kyanite (Al2O5Si), +3% axial strain in the [010] direction
functional: HSE06
largest Al–ligand distance in the first coordination shell: 2.045 Å
mean lateral strain ε_lat: -0.563 %